DFT results

According to HISS, Lu4Sc2IrO12 in P1 has a unit-cell volume (Z = 1) of 232.2 Å³. At the r²SCAN+U+rVV10 level, MnZrF6·5H2O in C2 shows a cell volume V (Z = 4) of 848.2 Å³. At the MACE-MPA-0 (machine-learned potential) level, rhombohedral ScY<sub>2</sub>P in R-3m shows a unit cell volume (hexagonal axes, Z = 3) of 331.5 Å³. At the DFT-r2SCAN level, orthorhombic Mg<sub>3</sub>WP<sub>3</sub> in Cmcm shows a volume of the unit cell (Z = 4) of 516.6 Å³ and a volume per atom of 18.45 Å³.